Compound, Space group, Theory, Result
KLiZnTe2, I-4m2, N12-SX, cell volume (Z = 2) 284.4 Å³
AuSn4Te5, I4/mmm, r2SCAN+rVV10, cell volume (20 atoms) 592.8 Å³
Tl4Cu2Fe4O9, C2, r²SCAN, cell volume (38 atoms) 628.5 Å³; volume per atom 16.54 Å³
Na7CuOs4Ta4O24, R3, r2SCAN+U, "cell volume (hexagonal axes, Z = 3) 1361 Å³"
NaBiSe2, R3m, r²SCAN, "cell volume (hexagonal axes, Z = 3) 329.5 Å³"
Nb2TiTaC4, P3m1, HSE, cell volume (Z = 1) 100.5 Å³
Pt2Cu, Fd-3m, EAM (force field), cell volume (24 atoms) 349.1 Å³; volume per atom 14.55 Å³
MgZnO2, P4/mmm, DFT-LDA, cell volume 37.59 Å³; number of formula units Z 1
Ge2Si, P3m1, GFN1-xTB (tight binding), cell volume 141.2 Å³; number of atoms in the cell 6
TiMo2Si2C5, P3m1, HSE, cell volume 116.5 Å³; number of atoms in the cell 10
V3Mo2, R-3m, GGA-PBEsol, "cell volume (hexagonal axes, 15 atoms) 207.2 Å³"
LiO2, Pnnm, HSE, cell volume 50.79 Å³; number of atoms in the cell 6
SrMg3Cu8, R3m, r²SCAN, cell volume (hexagonal axes) 550.8 Å³; number of formula units Z 3
KMgBr3, Pnma, r²SCAN, cell volume 574.0 Å³; number of atoms in the cell 20
PtIr3GeSi3, Pm, GGA-PBEsol, cell volume (8 atoms) 117.0 Å³
Sc2BiO2, I4/mmm, r2SCAN+D3(BJ)-ATM, cell volume (10 atoms) 169.0 Å³; volume per atom 16.90 Å³